We ran AM05 on AlInSi2O7 (C2) and found that its formation energy is -2.57 eV/atom.

We ran evGW0 from r2SCAN on Ba(SCN)2 (C2/c) and found that its lowest direct quasiparticle bandgap at the evGW₀ level is 6.92 eV.

We ran r2SCAN on NaLiV2O6 (C2/c) and found that its shear elastic modulus is 25 GPa and its Young's modulus is 62 GPa.

We ran r2SCAN on Y4Cu7O16 (P-1) and found that its m*_DOS (electrons) is 9.3 m_0, its effective density of states in the conduction band at room temperature is 7.1e+20 per cm³, its spacing of the two lowest conduction bands in the spin channel of the CBM is 0.00 eV, its separation between the spin-up and spin-down conduction band minima is 0.00 eV, its effective mass of holes is 9.4 m_0 and its m*_DOS,h is 4.2 m_0.

We ran r2SCAN with HSE06 band edges on Ta vacancy in TaO(PO4) (Pnma) (remark: further charges may be stable; By its imaginary polar vibration the perfect crystal would distort at 0 K, and these numbers are for the undistorted form) and found that its number of unpaired electrons in the +3 charge state is 0.00, its number of unpaired electrons in the +2 charge state is 1, its number of unpaired electrons in the 0 charge state is 3, its number of unpaired electrons in the -1 charge state is 2, its number of unpaired electrons in the -3 charge state is 0.00 and its number of unpaired electrons in the -5 charge state is 0.00.

We ran r2SCAN+rVV10 on Fm-3m YB12(110) on F-43m ZnTe(110) (remark: this method failed a lab check: work of separation) and found that its separation work is 1.14 J m-2.

When Ba2CaF6 (Immm) is calculated with HSE06, the computed band gap is 8.66 eV.

When Ti4SnC2S (P-6m2) is calculated with r2SCAN, the principal EFG component Vzz at the Sn site is -30.3 ×10²¹ V/m², the (Vxx − Vyy)/Vzz at the Sn site is 0.00, the principal EFG component Vzz at the C site is 0.27 ×10²¹ V/m², the (Vxx − Vyy)/Vzz at the C site is 0.00, the principal EFG component Vzz at the S site is 2.20 ×10²¹ V/m² and the (Vxx − Vyy)/Vzz at the S site is 0.00.

We ran r2SCAN on Sc3Te (P4/mmm) and found that its ε1 at 633 nm is 3.2 and its dielectric loss factor ε″ at 633 nm wavelength is 11.

We ran r2SCAN on Ca3Mg7Ga4 (C2/m) and found that its incompressibility is 43 GPa.

We ran r2SCAN on MoIr3Al2 (P4/mmm) and found that its atomic volume is 13.8 Å^3/atom.

When LaNi4Pt (Cmmm) is calculated with r2SCAN, the formation energy is -0.45 eV/atom.